Formula; Space group; System; Functional; Result
intermetallic Y10RuIn3; P63/mmc; -; r²SCAN; "Y 4d partial density of states at the Fermi level per eV per Y atom 0.80; Ru 4d partial density of states at the Fermi level per eV per Ru atom 0.17; In 5s partial density of states at the Fermi level per eV per In atom 0.021; In 5p partial density of states at the Fermi level per eV per In atom 0.42"
BaIn2As2; P63/mmc; -; HSE06 with spin-orbit coupling; "energy gap Eg from HSE06 with spin-orbit interaction 0.27 eV; E_inv (HSE06, negative for inverted bands) 0.27 eV"
nickel manganese oxide (Ni2Mn3O8); C2/m; (110) face, outermost layer O, subsurface O and Ni; r²SCAN+U; surface energy 1.44 J m⁻²
bismuth ruthenium oxide (BiRuO4); Cmcm; -; HSE; formation energy per atom -0.99 eV per atom